Calculations on InBr2 [Pnna] with r2SCAN+rVV10 shifted to the HSE06 gap yield a refractive index at 589 nm (along a) of 2.16, a refractive index at 589 nm (along b) of 2.11 and a refractive index at 589 nm (along c) of 2.13.

With r2SCAN shifted to the HSE06 gap, we obtain for the rubidium gallium oxide RbGaO2 [#61] a refractive index at 589 nm (along a) of 1.73, a refractive index at 589 nm (along b) of 1.73 and a refractive index at 589 nm (along c) of 1.74.

Calculations on Pb3HgTe4 [P4/mmm] (at 2 GPa) with PBEsol (remark: doubtful) yield a refractive index at 589 nm of 4.279 and an extinction coefficient at 589 nm of 4.857.

With r2SCAN shifted to the HSE06 gap, we obtain for the protactinium vanadium oxide PaVO4 [#65] a refractive index at 589 nm (along a) of 2.20, a refractive index at 589 nm (along b) of 2.22 and a refractive index at 589 nm (along c) of 2.20.

Calculations on Zn3Mn9O16 [P-4m2] with r2SCAN+U shifted to the HSE06 gap yield a refractive index at 589 nm (across c) of 2.32 and a refractive index at 589 nm (along c) of 2.02.

With r2SCAN+U+rVV10 shifted to the HSE06 gap, we obtain for serpentine Ni3Ge2O9H4 [#157] a refractive index at 589 nm (across c) of 1.76 and a refractive index at 589 nm (along c) of 1.78.

Calculations on Li8NbO6 [P-1] with r2SCAN shifted to the HSE06 gap yield a refractive index at 589 nm (at 54° from b) of 1.87, a refractive index at 589 nm (at 32° from a) of 1.88 and a refractive index at 589 nm (at 44° from c) of 1.97.

Calculations on RbTlInCl3 [C2/m] with r2SCAN+rVV10 shifted to the HSE06 gap yield a refractive index at 589 nm (along b) of 2.22, a refractive index at 589 nm (perpendicular to the ab plane) of 2.30 and a refractive index at 589 nm (along a) of 2.39.